C<sub>2</sub>H<sub>3</sub>P in Cmc2<sub>1</sub> | LDA | unit-cell volume 266.3 Å³ | number of atoms in the cell 24 | volume per atom 11.09 Å³
cubic Laves phase HfNi<sub>2</sub> | r2SCAN | cell volume (Z = 8) 323.5 Å³
Sm<sub>2</sub>NiSb<sub>4</sub> in P-4m2 | r2SCAN | unit cell volume 180.7 Å³ | number of atoms in the cell 7
Os<sub>2</sub>O<sub>5</sub> in C2/m | LDA | cell volume (Z = 2) 174.4 Å³ | volume per atom 12.46 Å³
AuGa<sub>2</sub> in Fm-3m | PET-OMAD-S (machine-learned potential) | unit cell volume 224.8 Å³ | number of atoms in the cell 12
Sr<sub>2</sub>HgSn in Pm-3m | PBEsol | unit cell volume (16 atoms) 497.4 Å³
BaNd<sub>2</sub>BeO<sub>5</sub> in P2<sub>1</sub>/c | r2SCAN | unit cell volume 485.3 Å³ | number of formula units Z 4
WMo2S6 in Cm | r²SCAN+D3(BJ) | cell volume 322.0 Å³ | number of formula units Z 2